TiTaMnNi (F-43m, no. 216); r2SCAN+SOC; electronic DOS in a window of about ±0.2 eV centered on the Fermi energy 1.077 states/eV per atom; avg. Fermi velocity vF 2.761 10⁵ m/s
HfV2WN4 (Pmm2, no. 25), with the lattice vectors of HfNb2WN4; r2SCAN+rVV10; electronic DOS in a window of about ±0.2 eV centered on the Fermi energy 0.333 states/eV per atom
In2Sn (C2/m, no. 12), (001) face, 13.0 Å thick; DFT-r2SCAN; electronic DOS in a window of about ±0.2 eV centered on the Fermi energy 0.398 states/eV per atom
cubic ReO3 (Pm-3m), +1.5% uniaxial strain along [111]; MS-B86bl; electronic DOS in a window of about ±0.2 eV centered on the Fermi energy 0.226 states/eV per atom; avg. Fermi velocity vF 8.574 10⁵ m/s; strain energy Es 1.784 meV per atom; uniaxial stress (+ tensile, − compressive) 2.977 GPa